First-principles data

formula, symmetry, method, result, experiment
Si2O3NH, P3_1, hybrid DFT (HSE06), computed direct gap Eg^dir 6.80 eV, -
ThSr2Si4O12, P4/nbm, DFT (r2SCAN), computed direct gap Eg^dir 5.29 eV, -
C10H13NO5, P-1, r2SCAN+rVV10, computed direct gap Eg^dir 4.74 eV, -
GeTaN3, P2_1/m, DFT (r2SCAN), computed direct gap Eg^dir 1.84 eV, -
NiHg2Cs3F9, P-3m1, hybrid DFT (HSE06), computed direct gap Eg^dir 3.42 eV; computed band gap with SOC 3.00 eV, -
Mo3InLiK2O12, P2_1, hybrid DFT (HSE06), computed direct gap Eg^dir 5.35 eV; computed band gap with SOC 5.30 eV, -
CuY3O5, P2_1/m, r2SCAN+rVV10, computed direct gap Eg^dir 2.51 eV, -
ZrMnBa2Te5, Cmc2_1, hybrid DFT (HSE06), computed direct gap Eg^dir 0.76 eV, -
Sn2PuRbF8, P2/m, hybrid DFT (HSE06), computed direct gap Eg^dir 3.65 eV, -
BaHg2TcF8, P-1, hybrid DFT (HSE06), computed direct gap Eg^dir 4.13 eV, -
defect chalcopyrite zinc gallium selenide, -, r2SCANh, computed direct gap Eg^dir 2.63 eV, "band gap = 2.2 eV (defect chalcopyrite, 298 K, approximate)"
YHSe, P-6m2, DFT (r2SCAN), computed direct gap Eg^dir 2.35 eV, -
TiZrCa2Si2O10, P-1, PBE0, computed direct gap Eg^dir 5.89 eV; computed band gap with SOC 5.85 eV; ρ_calc 3.73 g/cm³; energy relative to competing phases 10 meV per atom, -
KBiScOsO6, P21, hybrid DFT (HSE06), computed direct gap Eg^dir 2.23 eV; ρ_calc 7.34 g/cm³, -
SnCa2S3, Immm, hybrid DFT (HSE06), computed direct gap Eg^dir 1.98 eV; computed band gap with SOC 1.91 eV; computed lowest direct energy gap with spin–orbit effects 1.92 eV, -
BiAu2Rb4Sb, Amm2, hybrid DFT (HSE06), computed direct gap Eg^dir 1.68 eV; computed band gap with SOC 1.54 eV; computed lowest direct energy gap with spin–orbit effects 1.56 eV, -
ZrSe3 (zirconium triselenide), P2_1/m, r2SCAN+rVV10, computed direct gap Eg^dir 0.90 eV, -
β-Sr2SiO4, P21/c, hybrid DFT (HSE06), computed direct gap Eg^dir 6.35 eV; ρ_calc 4.51 g/cm³; energy relative to competing phases -51 meV per atom, Sr2SiO4 (phase not stated): density = 4.5 g/cm³
RuLiRbCl6, P312, hybrid DFT (HSE06), computed direct gap Eg^dir 1.77 eV, -
AgRb2I3, Pnma, hybrid DFT (HSE06), computed direct gap Eg^dir 3.75 eV; computed band gap with SOC 3.47 eV; computed lowest direct energy gap with spin–orbit effects 3.47 eV, -
CsPtHF6, C2, hybrid DFT (HSE06), computed direct gap Eg^dir 4.55 eV; computed band gap with SOC 4.34 eV; computed lowest direct energy gap with spin–orbit effects 4.39 eV, -
MgF2·2H2O, C2/m, hybrid DFT (HSE06), computed direct gap Eg^dir 7.70 eV; computed band gap with SOC 7.70 eV, -
RbCaCdCl5, C2/c, hybrid DFT (HSE06), computed direct gap Eg^dir 5.53 eV; computed band gap with SOC 5.52 eV, -
InBaF5, Immm, DFT (r2SCAN), computed direct gap Eg^dir 6.17 eV, -